First-principles data

Q: What does optB88-vdW give for TaSe2 (space group P6_3/mmc)?
A: The unit-cell volume (6 atoms) is 138.1 Å³.

Task: estimate the DFT (PBEsol) result for Al3BN2P2 (space group P-4m2).
Answer: cell volume (8 atoms) 102.8 Å³